DFT results

[DFT-r2SCAN] Al1 Ca1 In1 S4 [Cmcm]: unit-cell volume (28 atoms) = 677.0 Å³